Calculations on FePtV$_6$ (No. 38) with r2SCAN yield an energy above the convex hull of 81 meV per atom, an E$_{coh}$ per atom of 5.03 eV/atom, a DOS(E$_F$) of 0.72 per eV per atom, a γ$_{bare}$ of 13.68 mJ/(mol K²), a mass density of 8.70 g/cm^3 and a spin-orbit-corrected formation energy per atom of -0.233 eV/atom. Calculations on C$_3$Ga$_3$Nb$_2$Zr$_4$ (No. 15) with r2SCAN yield an energy above the convex hull of 1 meV per atom, an E$_{coh}$ per atom of 6.37 eV/atom, a DOS(E$_F$) of 0.34 per eV per atom, a γ$_{bare}$ of 9.6 mJ/(mol K²) and a mass density of 6.89 g/cm^3. Calculations on Cu$_4$PtY (No. 216) with r2SCAN yield an energy above the convex hull of 38 meV per atom, an E$_{coh}$ per atom of 4.64 eV/atom, a DOS(E$_F$) of 0.67 per eV per atom, a γ$_{bare}$ of 9.48 mJ/(mol K²), a mass density of 10.42 g/cm^3 and a spin-orbit-corrected formation energy per atom of -0.402 eV/atom. With r2SCAN, we obtain for Ba$_2$Pd$_4$Sn$_3$ (No. 64) an energy above the convex hull of 87 meV per atom, an E$_{coh}$ per atom of 4.03 eV/atom, a DOS(E$_F$) of 0.55 per eV per atom, a γ$_{bare}$ of 11.70 mJ/(mol K²), a mass density of 8.35 g/cm^3 and a spin-orbit-corrected formation energy per atom of -0.663 eV/atom. With r2SCAN, we obtain for full-Heusler Ni$_2$SnZr an energy above the convex hull of 76 meV per atom, an E$_{coh}$ per atom of 5.06 eV/atom, a DOS(E$_F$) of 0.51 per eV per atom, a γ$_{bare}$ of 4.76 mJ/(mol K²), a mass density of 8.85 g/cm^3 and a spin-orbit-corrected formation energy per atom of -0.494 eV/atom. Experimentally, it has a Sommerfeld coefficient of 8.36 mJ/(mol K²) (Heusler) and a density of 8.82 g/cm³ (MnCu2Al type (Heusler), X-ray density, X-ray powder diffraction). Calculations on alpha-Ir2NdSi2 with r2SCAN (remark: 4f levels left out) yield an energy above the convex hull of 0.0 meV per atom, a DOS(E$_F$) of 0.39 per eV per atom, a γ$_{bare}$ of 4.60 mJ/(mol K²), a mass density of 11.38 g/cm^3 and a spin-orbit-corrected formation energy per atom of -1.129 eV/atom. Calculations on Cu$_3$LaY$_2$ (No. 123) with r2SCAN yield an energy above the convex hull of 35 meV per atom, an E$_{coh}$ per atom of 4.16 eV/atom, a DOS(E$_F$) of 0.67 per eV per atom, a γ$_{bare}$ of 9.48 mJ/(mol K²) and a mass density of 6.43 g/cm^3. Calculations on Cu$_5$Pd$_4$ (No. 139) with r2SCAN yield an energy above the convex hull of 42 meV per atom, an E$_{coh}$ per atom of 4.07 eV/atom, a DOS(E$_F$) of 0.48 per eV per atom, a γ$_{bare}$ of 10.17 mJ/(mol K²) and a mass density of 10.44 g/cm^3. With r2SCAN, we obtain for B$_2$Fe$_5$MnSc$_2$ (No. 127) an energy above the convex hull of 165 meV per atom, an E$_{coh}$ per atom of 4.86 eV/atom, a DOS(E$_F$) of 0.42 per eV per atom, a γ$_{bare}$ of 9.9 mJ/(mol K²) and a mass density of 6.18 g/cm^3. Calculations on Pd$_2$PtSr (No. 166) with r2SCAN yield an energy above the convex hull of 59 meV per atom, an E$_{coh}$ per atom of 4.51 eV/atom, a DOS(E$_F$) of 0.76 per eV per atom, a γ$_{bare}$ of 7.16 mJ/(mol K²), a mass density of 10.64 g/cm^3 and a spin-orbit-corrected formation energy per atom of -0.574 eV/atom. Calculations on Au$_4$Pd$_3$Sr$_2$ (No. 69) with r2SCAN yield an energy above the convex hull of 15 meV per atom, an E$_{coh}$ per atom of 3.89 eV/atom, a DOS(E$_F$) of 0.30 per eV per atom, a γ$_{bare}$ of 6.48 mJ/(mol K²), a mass density of 11.68 g/cm^3 and a spin-orbit-corrected formation energy per atom of -0.597 eV/atom. With r2SCAN, we obtain for Ge$_2$LaRh (No. 71) an energy above the convex hull of 41 meV per atom, an E$_{coh}$ per atom of 5.17 eV/atom, a DOS(E$_F$) of 0.36 per eV per atom, a γ$_{bare}$ of 3.40 mJ/(mol K²) and a mass density of 7.85 g/cm^3. With r2SCAN, we obtain for Nb$_2$Si$_2$Zr (No. 127) an energy above the convex hull of 65 meV per atom, an E$_{coh}$ per atom of 6.36 eV/atom, a DOS(E$_F$) of 0.26 per eV per atom, a γ$_{bare}$ of 3.00 mJ/(mol K²) and a mass density of 6.64 g/cm^3. With r2SCAN, we obtain for W2NiIr9 (P4/mmm) an energy above the convex hull of 14 meV per atom, an E$_{coh}$ per atom of 7.29 eV/atom, a DOS(E$_F$) of 0.56 per eV per atom, a γ$_{bare}$ of 15.8 mJ/(mol K²), a mass density of 21.02 g/cm^3 and a spin-orbit-corrected formation energy per atom of -0.231 eV/atom. Calculations on CuGa$_5$ (No. 11) with r2SCAN yield an energy above the convex hull of 71 meV per atom, an E$_{coh}$ per atom of 2.99 eV/atom, a DOS(E$_F$) of 0.30 per eV per atom, a γ$_{bare}$ of 4.26 mJ/(mol K²) and a mass density of 6.57 g/cm^3. With r2SCAN, we obtain for CCo$_2$Ge$_2$Sc$_2$ (No. 12) an energy above the convex hull of 28 meV per atom, an E$_{coh}$ per atom of 5.26 eV/atom, a DOS(E$_F$) of 0.54 per eV per atom, a γ$_{bare}$ of 8.89 mJ/(mol K²) and a mass density of 6.09 g/cm^3. Calculations on Au$_2$La$_4$Pd$_5$ (No. 10) with r2SCAN yield an energy above the convex hull of 6 meV per atom, an E$_{coh}$ per atom of 4.80 eV/atom, a DOS(E$_F$) of 0.39 per eV per atom, a γ$_{bare}$ of 10.2 mJ/(mol K²), a mass density of 9.60 g/cm^3 and a spin-orbit-corrected formation energy per atom of -0.886 eV/atom. Calculations on In$_3$Sr$_4$ (No. 148) with r2SCAN yield an energy above the convex hull of 46 meV per atom, an E$_{coh}$ per atom of 2.51 eV/atom, a DOS(E$_F$) of 0.59 per eV per atom, a γ$_{bare}$ of 9.80 mJ/(mol K²) and a mass density of 4.68 g/cm^3. With r2SCAN+rVV10, we obtain for Se$_2$Ti (No. 166) an energy above the convex hull of 11 meV per atom, an E$_{coh}$ per atom of 4.73 eV/atom, a DOS(E$_F$) of 0.18 per eV per atom, a γ$_{bare}$ of 1.29 mJ/(mol K²) and a mass density of 5.01 g/cm^3. When Se2Ti (P-3m1) is measured, the cohesive energy is 4.49 eV per atom (heats of formation). When Se2Ti (hexagonal, P-3m1) is measured, the density is 5.26 g/cm³. With r2SCAN, we obtain for RhTi$_5$ (No. 65) an energy above the convex hull of 62 meV per atom, an E$_{coh}$ per atom of 5.08 eV/atom, a DOS(E$_F$) of 0.86 per eV per atom, a γ$_{bare}$ of 12.18 mJ/(mol K²) and a mass density of 5.83 g/cm^3. Calculations on CoFe$_4$Rh (No. 12) with r2SCAN yield an energy above the convex hull of 18 meV per atom, an E$_{coh}$ per atom of 4.97 eV/atom, a DOS(E$_F$) of 0.45 per eV per atom, a γ$_{bare}$ of 6.42 mJ/(mol K²) and a mass density of 8.72 g/cm^3. With r2SCAN, we obtain for Au$_2$Ga$_8$Pd$_3$ (No. 65) an energy above the convex hull of 56 meV per atom, an E$_{coh}$ per atom of 3.58 eV/atom, a DOS(E$_F$) of 0.29 per eV per atom, a γ$_{bare}$ of 8.7 mJ/(mol K²), a mass density of 9.38 g/cm^3 and a spin-orbit-corrected formation energy per atom of -0.364 eV/atom. With r2SCAN, we obtain for Co$_3$Pt$_3$Ti$_2$ (No. 47) an energy above the convex hull of 6 meV per atom, an E$_{coh}$ per atom of 5.70 eV/atom, a DOS(E$_F$) of 0.30 per eV per atom, a γ$_{bare}$ of 5.60 mJ/(mol K²), a mass density of 13.28 g/cm^3 and a spin-orbit-corrected formation energy per atom of -0.624 eV/atom. With r2SCAN, we obtain for AuBiPd$_6$ (No. 123) an energy above the convex hull of 10 meV per atom, an E$_{coh}$ per atom of 3.96 eV/atom, a DOS(E$_F$) of 0.69 per eV per atom, a γ$_{bare}$ of 13.04 mJ/(mol K²), a mass density of 13.28 g/cm^3 and a spin-orbit-corrected formation energy per atom of -0.147 eV/atom. With r2SCAN, we obtain for As$_2$ScY (No. 166) an energy above the convex hull of 17 meV per atom, an E$_{coh}$ per atom of 5.16 eV/atom, a DOS(E$_F$) of 0.09 per eV per atom, a γ$_{bare}$ of 0.88 mJ/(mol K²) and a mass density of 5.22 g/cm^3. Calculations on Al$_3$N$_4$Ti (No. 221) with r2SCAN yield an energy above the convex hull of 293 meV per atom, an E$_{coh}$ per atom of 5.74 eV/atom, a DOS(E$_F$) of 0.17 per eV per atom, a γ$_{bare}$ of 3.12 mJ/(mol K²) and a mass density of 4.42 g/cm^3. Calculations on NiRh$_4$Ru (No. 47) with r2SCAN yield an energy above the convex hull of 52 meV per atom, an E$_{coh}$ per atom of 5.40 eV/atom, a DOS(E$_F$) of 1.18 per eV per atom, a γ$_{bare}$ of 16.68 mJ/(mol K²) and a mass density of 11.91 g/cm^3. Calculations on Y2Sc2Sn2C (I4/mmm) with r2SCAN yield an energy above the convex hull of 0.0 meV per atom, an E$_{coh}$ per atom of 5.31 eV/atom, a DOS(E$_F$) of 0.04 per eV per atom, a γ$_{bare}$ of 0.70 mJ/(mol K²), a mass density of 5.32 g/cm^3 and a spin-orbit-corrected formation energy per atom of -0.967 eV/atom. Calculations on Al$_7$Mg$_5$O$_{16}$ (No. 10) with r2SCAN yield an energy above the convex hull of 56 meV per atom, an E$_{coh}$ per atom of 5.94 eV/atom, a DOS(E$_F$) of 0.22 per eV per atom, a γ$_{bare}$ of 14.8 mJ/(mol K²) and a mass density of 3.49 g/cm^3. With r2SCAN, we obtain for Ca$_4$N$_2$Sn$_3$Sr$_3$ (No. 65) an energy above the convex hull of 20 meV per atom, an E$_{coh}$ per atom of 3.63 eV/atom, a DOS(E$_F$) of 0.14 per eV per atom, a γ$_{bare}$ of 4.0 mJ/(mol K²), a mass density of 4.25 g/cm^3 and a spin-orbit-corrected formation energy per atom of -0.873 eV/atom. Calculations on Pd3Cu2Ag3 (Immm) with r2SCAN yield an energy above the convex hull of 36 meV per atom, an E$_{coh}$ per atom of 3.65 eV/atom, a DOS(E$_F$) of 0.23 per eV per atom, a γ$_{bare}$ of 4.24 mJ/(mol K²) and a mass density of 10.74 g/cm^3. Calculations on La2Rh4GeSi3 (P-4m2) with r2SCAN yield an energy above the convex hull of 43 meV per atom, an E$_{coh}$ per atom of 5.80 eV/atom, a DOS(E$_F$) of 0.55 per eV per atom, a γ$_{bare}$ of 13.1 mJ/(mol K²) and a mass density of 7.90 g/cm^3.